First-principles data

Q: What does r2SCAN+rVV10 with HSE06 band edges give for a Ba vacancy defect in AsBa<sub>2</sub>Li<sub>2</sub>Sb (No. 187) (remark: further charges may be stable)?
A: The E(-1/-2) - E<sub>VBM</sub> is 0.48 eV and the E<sub>CBM</sub> - E(-1/-2) is 0.87 eV.

Q: What does r2SCAN+rVV10 give for Ba<sub>3</sub>Pd<sub>4</sub>Sb<sub>4</sub> (No. 12)?
A: The average Bader charge of Ba is 1.30 e, the average Bader charge of Pd is -0.64 e and the average Bader charge of Sb is -0.34 e.

Q: What does DFT (r2SCAN) give for Rh2PtB2 (Cc)?
A: The Rh 4d contribution to N(E<sub>F</sub>) in states per eV per Rh atom is 0.44, the Pt 5d contribution to N(E<sub>F</sub>) in states per eV per Pt atom is 0.21 and the B 2p contribution to N(E<sub>F</sub>) in states per eV per B atom is 0.12.

Task: estimate the r2SCAN with hybrid band edges result for an amorphous Ga<sub>0.8</sub>B<sub>0.2</sub>O<sub>1.09</sub>N<sub>0.27</sub>/4H-SiC gate stack (remark: a learned potential made the glass).
Answer: valence band offset (VBO, barrier for holes) 1.614 eV

Task: estimate the DFT (r2SCAN) result for the (10-10) surface of CaAgP (P-62m) (ending in half a plane of CaAgP over Ag).
Answer: shift of the outer Ca atoms toward the vacuum, relative to the slab midplane -0.07 angstrom, shift of the outer Ag atoms toward the vacuum, relative to the slab midplane -0.37 angstrom and shift of the outer P atoms toward the vacuum, relative to the slab midplane 0.01 angstrom

Q: What does r2SCAN+rVV10 give for InLaSr<sub>2</sub>Te<sub>4</sub> (No. 10)?
A: The energy above the convex hull is 94 meV/atom, the cohesive energy is 4.19 eV/atom, the density is 5.34 g/cm³ and the DFT+SOC formation energy is -1.582 eV/atom.

Task: estimate the hybrid DFT (HSE06) result for Ge<sub>2</sub>Si (No. 119).
Answer: theoretical bandgap energy 1.0 eV

Q: What does r2SCAN+rVV10 give for F-43m SiC(110) on F-43m BP(110)?
A: The work of separation is 4.86 J/m², the closest atomic contact across the interface is 1.68 angstrom and the interface dipole barrier is -0.722 eV.

Task: estimate the DFT (r2SCAN) result for the (100) surface of Mg2HgZnSe4 (I-42m) (8.9 Å film).
Answer: VBM depth below vacuum 5.8 eV

Task: estimate the DFT (r2SCAN) result for Hg substituting for Ga in TlSe-type In<sub>0.5</sub>Ga<sub>0.5</sub>Se (1 out of 8).
Answer: a-axis length 8.138 angstrom, unit-cell parameter c 6.213 angstrom, average bond length at the dopant site (4 nearest neighbors) 2.656 angstrom and lattice volume change on a per-atom basis -0.454 %

Task: estimate the DFT (r2SCAN) result for Fe<sub>8</sub>Mo<sub>3</sub>Ti (No. 156).
Answer: Ti 3d contribution to N(E<sub>F</sub>) in states per eV per Ti atom 0.77, Mo 4d contribution to N(E<sub>F</sub>) in states per eV per Mo atom 0.97 and Fe 3d contribution to N(E<sub>F</sub>) in states per eV per Fe atom 0.50

Task: estimate the DFT (r2SCAN) result for ordered Ge<sub>0.25</sub>Si<sub>0.75</sub>O<sub>2</sub> (No. 154) (T = 600 K).
Answer: lattice component of thermal conductivity (κ<sub>l</sub>) 2.7 W/(m·K), k<sub>L</sub> (no isotope scattering) 2.7 W/(m·K), κ<sub>L</sub> at 100 nm grain size 2.3 W/(m·K), lattice component of thermal diffusivity 0.97 mm²/s, constant-volume heat capacity 2.73 MJ/(m³ K) and anharmonic phonon linewidth as a percentage of phonon frequency (weighted by heat capacity) 4.1

Q: What does DFT (r2SCAN) give for F<sub>8</sub>KTc (No. 129)?
A: The in-plane (ab) hole effective mass is 12 m0.

Q: What does r2SCAN+rVV10 give for CoGd<sub>6</sub>Te<sub>2</sub> (No. 189)?
A: The Te 5s orbital occupancy per atom is 1.6, the occupied Te 5s band center relative to the Fermi level is -12.66 eV, the Te 5p orbital occupancy per atom is 4.3 and the occupied Te 5p band center relative to the Fermi level is -4.47 eV.

Q: What does DFT (r2SCAN) give for Ca<sub>2</sub>CdO<sub>6</sub>Os (No. 146)?
A: The electronic DOS at the Fermi energy is 0.32 per eV per atom.

Task: estimate the r2SCAN+rVV10 result for Br<sub>8</sub>CsTl<sub>2</sub>Zr (No. 10).
Answer: real dielectric function ε<sub>1</sub>(633 nm) 3.9 and dielectric loss factor ε″ at 633 nm wavelength 0.14

Task: estimate the a dielectric-dependent hybrid + spin-orbit coupling result for a NaNbO<sub>3</sub>/KNbO<sub>3</sub> heterostructure, pseudomorphic on NaNbO<sub>3</sub>(001).
Answer: ΔE<sub>v</sub> (NaNbO<sub>3</sub> relative to KNbO<sub>3</sub>) -0.082 eV, theoretical energy gap of NaNbO<sub>3</sub> 3.531 eV and theoretical energy gap of KNbO<sub>3</sub> 2.996 eV

Task: estimate the r2SCAN+rVV10 with HSE06 band edges result for CdSe(110) (F-43m)/KAgO(101) (I4/mmm).
Answer: ΔE<sub>v</sub> (CdSe relative to KAgO) -0.13 eV and ΔE<sub>c</sub> (CdSe relative to KAgO) -1.70 eV

Task: estimate the DFT (r2SCAN) result for PbGe2Si5 (Pmm2) (+2.4% uniaxial strain along [001]).
Answer: average strain perpendicular to the loading direction -0.684 %

Task: estimate the WC result for BaLa<sub>2</sub>O<sub>2</sub>(101) surface (No. 139) (t<sub>film</sub> = 12.2 Å).
Answer: surface energy σ 0.7 J/m²

Q: What does DFT (r2SCAN) give for ordered Ag<sub>2</sub>Se<sub>0.5</sub>S<sub>0.5</sub> (No. 99)?
A: The electron effective mass m* is 0.22 m0.

Q: What does DFT (r2SCAN) give for MgRh<sub>2</sub>Y<sub>2</sub> (No. 15)?
A: The wavelength at the reflectance minimum is 560 nm and the reflectance at the dip minimum is 49 %.

Q: What does DFT (PBEsol) give for ZnGa2SnN4 (I-4)?
A: The electron effective mass m* is 0.09 m0.

Q: What does r2SCAN + spin-orbit coupling give for α-Bi<sub>2</sub>Rh (remark: The undoped crystal's own electrons and holes change the coefficient by 10 μV/K or more up to 10²⁰ per cm³ at 300 K, up to 10²¹ at 600 K and up to 10²¹ at 900 K, and the second set's often at heavier doping and lower temperature too. Those values, of which some even have their sign reversed, hang on the overlap, and on giving electrons and holes the same relaxation time. HSE06 gives these bands no gap)?
A: The intrinsic Seebeck coefficient at 300 K is 18 μV K⁻¹, the intrinsic Seebeck coefficient at 600 K is 0 μV K⁻¹ and the intrinsic Seebeck coefficient at 900 K is -13 μV K⁻¹.

Task: estimate the r2SCAN+rVV10 result for HfRuTe (No. 216).
Answer: density 11.12 g/cm³, E<sub>hull</sub> (compound itself excluded from the hull) 57 meV/atom and cohesive energy 6.02 eV/atom

Q: What does DFT (r2SCAN) give for B<sub>4</sub>NbNi<sub>2</sub> (No. 71) (remark: metallic, and in good metals electrons carry most of the heat)?
A: The ratio of bulk to shear moduli (K/G) is 1.91, the P-wave velocity V<sub>P</sub> is 8.21 km s⁻¹, the transverse elastic wave velocity v<sub>t</sub> is 4.56 km s⁻¹, the mean sound velocity v<sub>m</sub> is 5.08 km s⁻¹, the Θ<sub>D</sub> is 737 K and the minimum lattice contribution to the thermal conductivity is 2.3 W/(m·K).

Task: estimate the hybrid DFT (HSE06) result for Mg<sub>2</sub>O<sub>3</sub>Ti (No. 2).
Answer: theoretical smallest direct gap 1.69 eV

Task: estimate the DFT (PBEsol) result for Co<sub>2</sub>FeSi (No. 225) (+0.75% (001) biaxial strain).
Answer: lowest zone-center optical phonon frequency (negative if imaginary) 221.5 cm⁻¹

Q: What does hybrid DFT (HSE06) give for Cs<sub>2</sub>PdPo<sub>2</sub> (No. 71)?
A: The theoretical smallest direct gap is 1.69 eV, the bandgap calculated with spin–orbit coupling (SOC) is 0.26 eV and the theoretical minimum direct band gap with spin-orbit coupling is 1.32 eV.

Q: What does DFT (r2SCAN) give for Nb2Ga (I4/mmm) (on the lattice of Nb2Sn)?
A: The N(E) within ~0.2 eV of E<sub>F</sub> is 1.023 states/eV per atom, the mean Fermi velocity ⟨v<sub>F</sub>⟩ is 2.539 10⁵ m/s, the Hill-averaged Poisson ratio is 0.309, the v<sub>L</sub> (polycrystal) is 4.602 km s⁻¹, the transverse elastic wave velocity in the polycrystal is 2.420 km s⁻¹ and the Debye temperature derived from elastic moduli is 301.3 K.

Task: estimate the DFT (r2SCAN) result for Ga<sub>4</sub>LaPd<sub>8</sub> (No. 139).
Answer: Ga 4s orbital occupancy per atom 1.1, occupied Ga 4s band center relative to the Fermi level -7.40 eV, Ga 4p orbital occupancy per atom 2.1 and occupied Ga 4p band center relative to the Fermi level -3.87 eV

Task: estimate the DFT (r2SCAN) result for a (100)-oriented AsCuGa2Se2 surface (I-4m2) (terminated by AsCuGa2Se2 over AsCuGa2Se2).
Answer: surface energy σ 0.6 J/m²